First-principles data

* ordered CdTe0.5S0.5 (0 0 1) (space group P-4m2, #115): r²SCAN surface energy 0.37 J m-2
* Y4SnTe4 (space group C2/m), (010) surface, 6.4 Å film: HSE06 (remark: doubtful: it includes the strain energy of another functional's geometry) surface energy 0.85 J m-2
* tin molybdenum selenide (SnMo6Se8) (space group R-3, #148), (11-20) face, terminated by half a layer of Se, with half a layer of Se and Mo beneath: r²SCAN surface energy 0.40 J m-2
* La3Ni2PtAl3 intermetallic (space group P-62m, #189), (30-31) face, no spin: r²SCAN surface energy 1.19 J m-2
* Ta4WC5 (space group C2/m), (100) surface, 13.5 Å film: PBEsol surface energy 3.49 J m-2
* gadolinium silver bromide (GdAg3Br6) (space group C2, #5), (2 2 -1) face: r2SCAN+rVV10 (remark: perhaps lowered by a distortion) surface energy 0.28 J m-2
* niobium nitride (Nb2N3) (space group Pnma, #62), (1 0 0) face: r²SCAN surface energy 1.26 J m-2
* CuGaSi2As4 (space group I-4), (101) surface: r²SCAN surface energy 0.88 J m-2
* Zr3O3N2 (1 1 0) (space group Cmcm, #63): r²SCAN surface energy 1.10 J m-2
* PrRuGe (space group P4/nmm), (100) surface, 4.2 Å film: PET-OMat-S (machine-learned potential) surface energy 1.22 J m-2
* indium aluminum nitride (In2AlN3) (space group P-3m1, #164), (11-20) face, 6.3 Å film: r2SCAN+D4 surface energy 1.93 J m-2
* cerium copper manganese oxide (CeCu3Mn4O12) (space group Im-3, #204), (1 0 0) face: r²SCAN surface energy 1.42 J m-2
* cobalt titanium sulfide (CoTi2S4) (space group C2/m, #12), (0 0 1) face, 15.3 Å film: SevenNet-l3i5 (machine-learned potential) surface energy 1.33 J m-2
* BaAu5 intermetallic (space group P6/mmm, #191), (10-10) face, terminated by half a layer of BaAu, with Au beneath: r²SCAN surface energy 0.83 J m-2
* AgTeO2(NO3) (space group Pbcn, #60), (1 2 0) face, terminated by half a layer of Ag2O4, with O, O, Te, O, N, N, O, Te, O, O, Ag2O4 and O beneath: r²SCAN surface energy 0.24 J m-2
* potassium thallium chloride (KTlCl2) (space group Fm-3m, #225), (1 1 0) face, 8.0 Å film: LDA (remark: doubtful: it includes the strain energy of another functional's geometry) surface energy 0.26 J m-2
* ruthenium aluminum germanide (Ru4AlGe3) (space group P4/mmm, #123), (1 0 4) face: r²SCAN surface energy 1.72 J m-2
* ruthenium tungsten oxide (RuWO5) (space group Pmma, #51), (1 0 0) face, 9.6 Å film: mBEEF (remark: doubtful: it includes the strain energy of another functional's geometry) surface energy 0.86 J m-2
* SmRhZn intermetallic (space group Pnma, #62), (0 0 1) face, Zn-terminated, with Rh beneath: r²SCAN surface energy 1.37 J m-2
* In2UO6 (space group P321), (11-20) surface: r²SCAN surface energy 1.10 J m-2
* hafnium niobium oxide (HfNb3O6) (space group R-3, #148), (3-1-21) face: r²SCAN surface energy 1.31 J m-2
* GaHf2SbO8 (space group Immm), (100) surface: r²SCAN surface energy 1.15 J m-2
* Nb2V5O10 (space group P-1), (1-10) surface: r²SCAN surface energy 1.18 J m-2
* BaMg11Au intermetallic (space group C2/m, #12), (0 0 1) face: r²SCAN surface energy 0.71 J m-2